## SrCo$_2$Sb$_2$ (#139)
r2SCAN results
electronic density of states at the Fermi level N(E$_F$): 0.45 per eV per atom

## HfZnGe (#139)
r2SCAN results
electronic density of states at the Fermi level N(E$_F$): 0.33 per eV per atom